Compound, Symmetry, Functional, Result
BaPt2SnSb, P2_1/m, r²SCAN, cell volume (10 atoms) 242.2 Å³
Ni2Cu2Zn3Sn, P-4m2, HSE06, cell volume 106.6 Å³; number of atoms in the cell 8
SrBePH, P3m1, PBEsol, cell volume (4 atoms) 58.92 Å³
Hf3MoN4, P-6m2, PBE, cell volume (8 atoms) 90.12 Å³; volume per atom 11.27 Å³
Sr4NiSn8, Pmm2, r²SCAN, cell volume 384.3 Å³; number of formula units Z 1
NbGa5, I4/mmm, PBE, cell volume 206.5 Å³; number of atoms in the cell 12
Ba3SrSi4N8, Cm, PET-MAD-S 1.6 (machine-learned potential), cell volume (32 atoms) 477.0 Å³; volume per atom 14.91 Å³
NaBaVO4 (sodium barium orthovanadate), P2_1/c, r2SCAN+U, cell volume (Z = 4) 455.3 Å³; volume per atom 16.26 Å³
hexagonal close-packed ruthenium metal, -, CHGNet 0.3.0 (machine-learned potential), cell volume 27.92 Å³; number of atoms in the cell 2
Zr4TiTe4, I4/m, LDA, cell volume 417.8 Å³; number of formula units Z 2
VNi, P4/nmm, r2SCAN+rVV10, cell volume (Z = 2) 46.79 Å³
Hf2TiZrO8, I-4, PBEsol+U, cell volume 260.0 Å³; number of atoms in the cell 24; volume per atom 10.83 Å³
Sc6Fe2Ru, Immm, r²SCAN, cell volume 699.1 Å³; number of atoms in the cell 36; volume per atom 19.42 Å³
Ga4TeSeS2, Fmm2, MACE-MPA-0 (machine-learned potential), cell volume 809.1 Å³; number of formula units Z 4
Mo3RuCN, C2, PBEsol, cell volume (Z = 2) 141.2 Å³
Ga4AlN2Sb3, R3m, PBEsol, "cell volume (hexagonal axes, 30 atoms) 623.9 Å³"
Os2Al2Si, P4/mmm, r²SCAN, cell volume (10 atoms) 134.1 Å³
CdI2-type platinum(IV) oxide, -, rev-vdW-DF2, cell volume (3 atoms) 35.34 Å³; volume per atom 11.78 Å³
Cu2SbBr, P3m1, PBE, cell volume 94.50 Å³; number of atoms in the cell 4; volume per atom 23.62 Å³
HfGeO4 (hafnium germanate), Cmmm, r²SCAN, cell volume 130.8 Å³; number of formula units Z 2
ZnS (zinc sulphide), P3m1, PET-OMat-S (machine-learned potential), cell volume (48 atoms) 969.6 Å³; volume per atom 20.20 Å³
YVO4, I41/amd, r²SCAN, cell volume 320.1 Å³; number of formula units Z 4
Ce4AsS3, I4/mmm, r²SCAN, cell volume 407.8 Å³; number of formula units Z 2
Ti3FeCo2, P4/mmm, PBEsol, cell volume (Z = 1) 75.64 Å³
Rb2PtH6, Fm-3m, r²SCAN, cell volume (Z = 4) 615.8 Å³; volume per atom 17.11 Å³
PbIn15O24, R-3, HSE06, cell volume (hexagonal axes) 3173 Å³; number of atoms in the cell 240
Zn2SeS, P-4m2, r²SCAN, cell volume (4 atoms) 84.44 Å³
MnFeScO4, P-4m2, r²SCAN, cell volume (Z = 4) 318.6 Å³
Hf2ZrS6, C2/m, PBE+D3(BJ), cell volume 389.8 Å³; number of atoms in the cell 18
chalcopyrite BeGeP2, -, r²SCAN, cell volume 279.4 Å³; number of atoms in the cell 16
Cd2SSe, P3m1, PBE, cell volume 446.8 Å³; number of formula units Z 4
La2Mg16Ag, R3m, r²SCAN, "cell volume (hexagonal axes, 57 atoms) 1382 Å³"